1. AlIn3NAs3 in P3m1, No. 156: WC unit cell volume (8 atoms) 190.5 Å³
2. indium vanadium oxide InVO4 in Cmcm, No. 63: PET-MAD-S 1.6 (machine-learned potential) cell volume (Z = 4) 326.3 Å³
3. scandium bismuth sulfide ScBiS3 in R3c, No. 161: DFT-LDA unit cell volume (hexagonal axes, 30 atoms) 682.6 Å³
4. YMgCu2 in Amm2: r2SCAN meta-GGA unit cell volume 154.3 Å³, number of formula units Z 2, volume per atom 19.29 Å³
5. AlIn5N4P2 in Cm, No. 8: MACE-MPA-0+D3(BJ) (machine-learned potential) unit cell volume 413.1 Å³, number of formula units Z 2, volume per atom 17.21 Å³
6. thallium titanium oxide Tl4TiO4 in C2/m, No. 12: r2SCAN meta-GGA unit cell volume (36 atoms) 902.9 Å³
7. Al4P3As in R-3m, No. 166: SevenNet-0 (machine-learned potential) unit cell volume (hexagonal axes) 400.7 Å³, number of formula units Z 3, volume per atom 16.70 Å³
8. CuPt-ordered GaInSb2: r2SCAN meta-GGA cell volume (hexagonal axes) 384.8 Å³, number of formula units Z 3
9. AgAl in P-6m2: DFT (PBEsol) conventional cell volume (Z = 1) 32.67 Å³
10. Ta2ZrC3 in P4/nmm: BEEF-vdW volume of the unit cell 141.4 Å³, number of atoms in the cell 12
11. calcium palladium zinc germanide CaPdZn2Ge in Imm2, No. 44: r2SCAN meta-GGA volume of the unit cell (Z = 2) 186.3 Å³
12. hafnium nickel titanium silicide HfNiTi2Si4 in Pm, No. 6: AM05 (remark: doubtful: it relaxed to a cell whose proportions differ from the given one's by over 8%) unit-cell volume 117.0 Å³, number of atoms in the cell 8